DFT results

tetragonal Co2 Fe1 N1 Sn1 (P4/mmm) by r2SCAN with spin–orbit coupling -> orbital contribution to the Co magnetic moment with spins oriented along the a axis 0.041 μB, orbital contribution to the N magnetic moment with spins oriented along the a axis -0.001 μB
tetragonal Ag4 Ca5 Sn1 (P4/mmm) by DFT (r2SCAN) -> shear modulus G 17.6 GPa, modulus of elasticity in tension 46.2 GPa, Poisson ratio 0.31, ρ_calc 4.86 g/cc, bulk modulus of elasticity 40.8 GPa, universal elastic anisotropy (AU) 0.53